First-principles data

hexagonal AlK3Cs6Sb4 (#194), at T = 300 K by r2SCAN+rVV10 -> a-axis lattice thermal conductivity 0.53 W/m-K, κL,b 0.53 W/m-K, lattice thermal conductivity along the c axis 0.44 W/m-K
monoclinic Cd2Si2As3P (#5), at T = 300 K by r2SCAN -> phonon frequency below which 50% of the heat is carried 31 cm^-1, phonon frequency below which 90% of the heat is carried 73 cm^-1
C3H5N9 (P-1), -1% biaxial strain in the (001) plane by HISS -> CBM effective mass 1.95 m₀
trigonal Mg2SeS (#156) by r2SCAN -> mean Mg on-site force constant 103 N/m, mean Se on-site force constant 119 N/m, mean S on-site force constant 117 N/m
monoclinic CuTiP2O8 (#11) by r2SCAN+U -> electric field gradient Vzz at Cu 18.1 ×10²¹ V/m², EFG asymmetry (Cu) 0.43, abs(CQ) for Cu 96.1 MHz, maximum copper nuclear quadrupole resonance (NQR) frequency 49.5 MHz, electric field gradient Vzz at Ti 6.31 ×10²¹ V/m², EFG asymmetry (Ti) 0.41
Co4N (Pm-3m), -1.5% biaxial strain in the (111) plane by r2SCAN -> theoretical bandgap energy 0.00 eV
monoclinic Ac2NdRb3Te6 (#12) by r2SCAN+rVV10 shifted to the HSE06 gap (remark: 4f levels left out) -> theoretical absorption onset energy minus bandgap 0.47 eV, optical absorption edge at 10 μm⁻¹ (direct transitions only) 2.94 eV, α_direct at λ = 589 nm 0.00 per μm, ideal solar cell efficiency for a 0.5 μm thick absorber with direct absorption only 5.8 %
hexagonal MoO3 (#173) by r2SCAN (remark: signs depend on the cell's orientation) -> e14 coefficient 1.07 C/m², e15 coefficient -2.69 C/m², e31 coefficient -0.72 C/m², e33 coefficient -1.81 C/m²
tetragonal In5ZnLa(001) (#123), terminated by half a layer of Zn over 2 In by r2SCAN -> outward displacement of the outermost Zn atoms relative to the slab centre -0.59 Å
Na3Sr2YbSb2As (Amm2) by r2SCAN+rVV10 -> formation enthalpy -0.99 eV/atom
wurtzite BP by PBEsol on HSE06 bands+SOC (remark: doubtful) -> hole mobility in the ab plane at 300 K 2147 cm2/V·s, μh along c at 300 K 1714 cm2/V·s, in-plane averaged hole mobility μh (strained plane, T = 300 K) 1930 cm2/V·s, μp normal to the strained plane at 300 K 2147 cm2/V·s [experiment: BP (F-43m): hole mobility = 70 cm²/(V s) (300 K); BP (adamantine, F-43m): hole mobility = 500 cm²/(V s) (300 K, Hall mobility); BP (sphalerite, F-43m): hole mobility = 70 cm²/(V s) (300 K, low-temperature form)]
orthorhombic InCuLa2S5 (#62) by r2SCAN -> La 5d orbital occupancy per atom 1.8, La 4f orbital occupancy per atom 0.2, centre of gravity of the occupied La 4f states with respect to the top of the valence band -2.08 eV, Cu 3d orbital occupancy per atom 9.7, centre of gravity of the occupied Cu 3d states with respect to the top of the valence band -1.90 eV, In 5s orbital occupancy per atom 0.9
Cs3PdO2 (Pnnm) by r2SCAN+rVV10 -> energy above the hull (EAH) 36 meV atom⁻¹, E_coh 3.12 eV/atom, volumetric mass density 5.27 g cm⁻³
orthorhombic SnCa2P (#63) by r2SCAN+rVV10 -> unscreened Drude plasma frequency ħω_p 3.22 eV, minimum unscreened ħω_p over polarizations 0.61 eV, ħω of the lowest plasmon 13.32 eV, fraction of incident sunlight absorbed by an opaque specimen 50 %, T_lum (film thickness 10 nm) 30 %, width of the energy range where the principal components of Re ε differ in sign 1.53 eV
monoclinic K2Ge3Te5 (#12) by r2SCAN+rVV10 -> hole effective mass at 6° from the c axis 0.39 m₀, mh* along b 0.64 m₀, hole effective mass mh* at 6° from the (100) normal 5.0 m₀
rhombohedral GeBi2Se2Te2 (#166) by LDA -> shear modulus (VRH average) 21.44 GPa, E_Hill 56.83 GPa, second-order elastic constant C11 79.43 GPa, second-order elastic constant C12 32.45 GPa, second-order elastic constant C13 47.74 GPa, second-order elastic constant C33 73.56 GPa
monoclinic CdZnK2STe2 (#8) by r2SCAN -> softest optical mode frequency at q = 0 (negative if unstable) 42.41 cm^-1, average electronic part of the relative permittivity 5.227, zero-frequency electronic refractive index (directional average) 2.286
Fe(110) with a SiO2(100) [I-42d] overlayer by r2SCAN+rVV10 (remark: an idealized interface; this method failed its lab check) -> inverse interface capacitance 1/Ci (ions relaxed) -1.7 m²/F, interface contribution to EOT (relaxed ions) -0.6 Å
Rb3KSe2 (P-4m2) by WC -> CBM effective mass 0.31 m₀
rhombohedral Bi2Se3 (#167), neutral bismuth-on-selenium antisite defect, 30-atom supercell, Se-rich conditions by LDA (remark: doubtful: it includes the strain energy of another functional's geometry) -> E_form 1.96 eV
monoclinic Tl3BS3 (#11), missing boron atom, growth conditions giving the lowest defect formation energy by r2SCAN with HSE06 band edges -> ΔHf (EF = E_VBM + Eg/2) 0.51 eV
triclinic SrPF7 (#2) by r2SCAN -> theoretical bandgap energy 7.80 eV
rhombohedral Sn3GeTe4 (#160) by r2SCAN -> mh* (Fröhlich model) 0.086 m₀, electron Fröhlich mass 0.22 m₀
monoclinic AlTa (#11) by r2SCAN -> Re εr at 633 nm wavelength 4.0, imaginary permittivity ε″ at 633 nm 21